Calculated properties

Crystal & Space group & experiment & Functional & Result \\
\hline
rhombohedral molybdenum disulphide & - & MoS2 (P63/mmc): electron mass = 0.85 m_e (approximate, electron-doped surface layer, density of order 1e13 cm-2, ARPES) & r2SCAN+D4 & DOS effective mass of electrons m$_{de}$ 3.71 m0; minimum interband spacing to the next-higher band over near-edge electron states 0.76 eV; lightest principal electron mass 0.50 m0; heaviest principal electron mass 4.78 m0; energy separation to the next conduction band at the CBM 1.44 eV; hole density-of-states effective mass 0.76 m0 \\
2H-cuprous chromite & - & - & r2SCAN+U & DOS effective mass of electrons m$_{de}$ 1.50 m0; minimum interband spacing to the next-higher band over near-edge electron states 0.06 eV; lightest principal electron mass 0.83 m0; heaviest principal electron mass 0.99 m0; energy separation to the next conduction band at the CBM 0.38 eV; hole density-of-states effective mass 18.68 m0 \\
CdCrS$_2$ & I2$_1$2$_1$2$_1$, no. 24 & - & DFT-r2SCAN & DOS effective mass of electrons m$_{de}$ 1.19 m0; lightest principal electron mass 0.75 m0; heaviest principal electron mass 2.04 m0; energy separation to the next conduction band at the CBM 0.81 eV; hole density-of-states effective mass 0.85 m0; hole effective mass in the lightest direction 0.45 m0 \\
BPSe$_4$ & I222, no. 23 & - & DFT-r2SCAN & DOS effective mass of electrons m$_{de}$ 0.84 m0; lightest-direction m$_e$* (r2SCAN) 0.55 m0; heaviest principal electron mass 1.85 m0; energy separation to the next conduction band at the CBM 2.46 eV; hole density-of-states effective mass 2.01 m0; hole effective mass in the lightest direction 0.91 m0 \\